Computed values

r²SCAN gives the (100) face of dicalcium cuprate (Ca2CuO3) (space group Immm, #71) (8.1 Å film) a density of states within about 0.2 eV of the Fermi level of 0.233 states/eV per atom.
r²SCAN gives TiFeP (space group P-62m, #189) a shear modulus of 120 GPa, a Young's modulus of 295 GPa, a Poisson ratio of 0.23, a density of 5.97 g/cm³, a hydrostatic bulk modulus of 185 GPa and a universal anisotropy index of 0.21.
SevenNet-l3i5 (machine-learned potential) gives a NiAuSn2(010) slab (space group Pmmn, #59) (9.0 Å film) a surface energy of 0.6 J/m².
r2SCAN+U gives AgMo2O2(PO4)(P2O7) (space group P21/c) an electron mass (along a) of 2.2 m_e and an electron mass (normal to the ab plane) of 42 m_e.
HSE gives Sr2FeSnO6 (space group P4/mmm, #123) a sizes of the largest moments within atomic spheres (Fe) of 3.59 μB.
r2SCAN+rVV10 predicts that a statistically disordered mixed crystal of Bi2S2.688Se0.312 (space group Pnma, #62) has a mixing energy of 2.7 meV/atom, an interaction parameter of 0.048 eV per shared site, a density of 6.91 g/cm³ and a volume above Vegard's law of 0.0 %.
r²SCAN predicts that CsNi2B2 (space group C2/m, #12) has a volume of 18 Å³ per atom.
r²SCAN gives TiIrCu (space group Cmcm) a theoretical band gap of 0.0 eV.
r2SCAN+rVV10 predicts that I41/amd ZrSiO4(110) on C2/m Ga2O3(100) has a work of separation of 0.67 J/m², a shortest distance across of 2.02 Å and an interface dipole of -0.11 eV.
r²SCAN gives Ca5Ge3O (space group I4/mcm, #140) an elastic constant (C11) of 91.2 GPa, an elastic constant (C12) of 15.3 GPa, an elastic constant (C13) of 22.2 GPa, an elastic constant (C33) of 73.3 GPa, an elastic constant (C44) of 34.7 GPa and an elastic constant (C66) of 27.3 GPa.
r2SCAN with HSE06 band edges gives a Li_Sr center in Sr2PO3N (space group Pnma, #62) (site 4c at 0.16 0.25 0.58, in the growth that favours it most) (remark: further charges may be stable) a formation energy with Fermi level in mid gap of 1.11 eV.
GGA-PBE gives gadolinium orthovanadate (GdVO4) (space group I41/amd, #141) an energy of formation of -3.0 eV per atom.
GGA-PBEsol gives Zr2InN (space group P63/mmc, #194) (+1.5% uniaxial strain along [0001]) a lowest optical phonon at the zone centre (negative if imaginary) of 63.53 cm⁻¹.
r²SCAN predicts that Ca2ScAg3 (space group P4/mmm, #123) has an interband ε2 (3 eV) of 4.4 and an interband ε2 (5 eV) of 4.0.
r2SCAN+rVV10 predicts that Nb2W2O11 (space group R-3m, #166) has a theoretical smallest direct gap of 2.794 eV.
GGA-PBEsol gives Ru2CuAl3 (space group Pmma, #51) a density of states within about 0.4 eV of the Fermi level of 0.541 states/eV per atom.
r²SCAN gives SrHf2Pt2 (space group I4/mmm, #139) a field gradient Vzz (Sr) of 4.19 ×10²¹ V/m², a field gradient's asymmetry (Sr) of 0.00, a quadrupole coupling size (Sr) of 30.9 MHz, a highest NQR line (Sr) of 5.15 MHz and a field gradient's asymmetry (Hf) of 0.00.
SevenNet-l3i5 (machine-learned potential) gives Zr4Ti4CdAg3 (space group I4mm, #107) a volume of 20 Å³ per atom.
r2SCAN+rVV10 with HSE06 band edges gives a cubic MgS (100)/orthorhombic P2O5 (100) junction a valence offset (film less substrate) of 5.52 eV and a conduction offset (film less substrate) of 1.75 eV.
r²SCAN predicts that Rb2NaRhH6 (space group P-3m1, #164) (at 300 K) has a median free path (heat carriers) of 18 nm, a median speed (heat carriers) of 1.9 km/s and a median lifetime (heat carriers) of 10 ps.
r²SCAN gives IrIn4S (space group Imma, #74) a states at the Fermi level per eV per atom of its element (Ir 5d) of 0.27, a states at the Fermi level per eV per atom of its element (In 5s) of 0.049, a states at the Fermi level per eV per atom of its element (In 5p) of 0.25 and a states at the Fermi level per eV per atom of its element (S 3p) of 0.19.
r²SCAN predicts that Ti2GaC (space group R-3m, #166) has a states at the Fermi level of 0.31 per eV per atom.
r²SCAN predicts that the (021) surface of ZrPt (space group Cmcm) (ending in Pt over Zr) has a surface energy of 2.1 J/m².
r²SCAN gives YBe3As3 (space group R-3, #148) a theoretical band gap of 0.5 eV.
r²SCAN predicts that Y4FeTe (space group Pnma) has a largest spin moment within a sphere of 2.58 μB and a best other order less best altermagnet of -40 meV per magnetic atom.
r²SCAN predicts that Li3Cr2TiO6 (space group P-1, #2) has a Curie Weiss temperature of -240 K.
PET-OMat-S (machine-learned potential) predicts that CuCNTe (space group P63mc, #186) has an elastic constant C44 of 6.34 GPa, a Poisson's ratio (Hill average) of 0.338, a longitudinal speed of sound in a polycrystal of 3.722 km/s, a transverse speed of sound in a polycrystal of 1.842 km/s and an elastic Debye temperature of 213.9 K.
r2SCAN shifted to the HSE06 gap predicts that Bi2OS2 (space group Cmc21) has a refractive index at long wavelengths of 3.12, an electronic permittivity of 9.75, a refractive index at 589 nm of 3.60, a birefringence at long wavelengths of 0.306, a birefringence at 589 nm of 0.437 and an onset of direct absorption at 1 per μm of 2.37 eV.
r2SCAN+U predicts that Na4Fe2Mo3O14 (space group R3m, #160) has a bulk modulus of 67 GPa.
r²SCAN predicts that ZnGaSn2 (space group P4/mmm, #123) has a permittivity at 633 nm (ε1) of -48 and a permittivity at 633 nm (ε2) of 20.
r²SCAN predicts that Nb2Mo3N5 (space group P-6m2) has a density of states within about 0.2 eV of the Fermi level of 0.418 states/eV per atom.
HISS gives Zn4PbTe5 (space group R-3m, #166) a theoretical band gap of 0.0 eV.